First-principles data

compound & symmetry & method & result \\
\hline
Ta$_{4}$C$_{3}$P & P6$_{3}$/mmc, hexagonal & r2SCAN+rVV10 & volume of the unit cell 194.4 Å³; number of atoms in the cell 16; volume per atom 12.15 Å³ \\
stannite Cu2ZnGeSe4 & I-42m & r2SCAN+rVV10 & volume of the conventional unit cell 343.4 Å³; number of formula units Z 2; volume per atom 21.46 Å³ \\
Nb6Cr5Ni & Immm & MACE-MPA-0 (machine-learned potential) & cell volume 358.4 Å³; number of atoms in the cell 24 \\
ReBe$_{2}$ & Fd$\bar{3}$m, cubic & r²SCAN & volume of the conventional unit cell 233.8 Å³; number of atoms in the cell 24 \\
Ca3In4O9 & Cmm2 & HSE06 & cell volume V 1562 Å³; number of formula units Z 6 \\
Co$_{2}$Ni$_{2}$GeSi$_{3}$ & Pm, monoclinic & PBEsol & unit-cell volume 95.44 Å³; number of formula units Z 1 \\
MoRuSiGe & Pmm2, orthorhombic & PBE & volume of the unit cell 168.7 Å³; number of formula units Z 3; volume per atom 14.06 Å³ \\
LuInGaAlO$_{6}$ & Cm, monoclinic & MACE-MPA-0 (machine-learned potential) & unit cell volume (Z = 2) 237.7 Å³; volume per atom 11.88 Å³ \\
Ag$_{2}$Nb$_{3}$TeS$_{6}$ & Amm2, orthorhombic & r²SCAN & volume of the conventional unit cell (24 atoms) 474.2 Å³ \\
CaAg$_{2}$SiS$_{4}$ & I$\bar{4}$2m, tetragonal & PET-OMAD-S (machine-learned potential) & unit cell volume (16 atoms) 353.2 Å³ \\
PtNiGe & P4/nmm, tetragonal & r2SCAN+rVV10 & cell volume (6 atoms) 80.58 Å³ \\
LiCa2AgCl6 & R3 & r2SCAN+D4 & unit cell volume (hexagonal axes) 726.7 Å³; number of formula units Z 3 \\
GaTiV2N2 & P63/mmc & r²SCAN & unit cell volume (Z = 2) 132.0 Å³; volume per atom 11.00 Å³ \\
RuIr$_{2}$Ge & Fm$\bar{3}$m, cubic & PBEsol & unit-cell volume 229.0 Å³; number of atoms in the cell 16 \\
NdMn6Sn6 & Immm & r²SCAN & cell volume 1572 Å³; number of atoms in the cell 78 \\
SnS & P4$_{1}$2$_{1}$2, tetragonal & r2SCAN+rVV10 & unit cell volume 403.7 Å³; number of atoms in the cell 16 \\
CsPbSnI$_{5}$ & Fmmm, orthorhombic & PBE & cell volume 2851 Å³; number of atoms in the cell 64 \\
ordered Hf$_{0.5}$Zr$_{0.5}$O$_{2}$ & R$\bar{3}$m, rhombohedral & r²SCAN & conventional cell volume (hexagonal axes) 194.6 Å³; number of atoms in the cell 18 \\
Ru$_{2}$NiAl & Fm$\bar{3}$m, cubic & SevenNet-0 (machine-learned potential) & unit cell volume (Z = 4) 210.8 Å³ \\
L21 YCu$_{2}$In & - & PET-MAD-S 1.6 (machine-learned potential) & unit cell volume 287.9 Å³; number of formula units Z 4 \\
GaGe$_{2}$Sb & I$\bar{4}$2d, tetragonal & r²SCAN & volume of the unit cell (16 atoms) 416.4 Å³ \\
BAsO$_{4}$ & C222$_{1}$, orthorhombic & HSE06 & volume of the conventional unit cell 271.9 Å³; number of atoms in the cell 24 \\
Os$_{8}$IrB & P$\bar{6}$m2, hexagonal & PBE & unit cell volume (Z = 1) 135.4 Å³ \\
Sr$_{4}$Hf$_{3}$TiO$_{12}$ & P$\bar{1}$, triclinic & r²SCAN & unit cell volume 264.6 Å³; number of atoms in the cell 20; volume per atom 13.23 Å³ \\
Ti2Pt3Rh3 & R-3m & PBEsol & cell volume (hexagonal axes, 24 atoms) 340.7 Å³ \\
Cs2HgS & Fm-3m & r²SCAN & unit cell volume 604.2 Å³; number of atoms in the cell 16 \\
Sb$_{3}$As & R3m, rhombohedral & PW91 & volume of the unit cell (hexagonal axes) 348.5 Å³; number of formula units Z 3; volume per atom 29.04 Å³ \\
Mo$_{2}$GaC MAX phase & P6$_{3}$/mmc, hexagonal & HSEsol & unit cell volume 102.4 Å³; number of formula units Z 2 \\
Fe$_{4}$V$_{3}$O$_{12}$ & P1, triclinic & r2SCAN+U & cell volume (19 atoms) 198.9 Å³ \\
MoGeSi & Fdd2 & PET-OMAD-S (machine-learned potential) & cell volume V (24 atoms) 336.8 Å³ \\
Ti3MoCo8 & R3m & SevenNet-l3i5 (machine-learned potential) & cell volume (hexagonal axes, Z = 3) 439.7 Å³ \\
HgPbSnSe$_{3}$ & P3m1, trigonal & PET-MAD-S 1.6 (machine-learned potential) & volume of the unit cell (6 atoms) 161.0 Å³ \\